Computed values

Q: What does r2SCAN give for YbBa2SbO6 (Fm-3m)?
A: The energy above hull (E_hull) is 0.0 meV atom⁻¹, the energy of cohesion is 5.42 eV atom⁻¹, the theoretical density is 7.51 g cm⁻³ and the formation energy per atom including spin-orbit coupling is -2.859 eV atom⁻¹.

Q: What does r2SCAN+U give for GaCoLa2O6 (R-3)?
A: The energy above hull (E_hull) is 0.0 meV atom⁻¹ and the theoretical density is 7.34 g cm⁻³.